First-principles data

CsGdSeS (P63mc) by r²SCAN+rVV10 => magnetic moment per formula unit 0.00 μB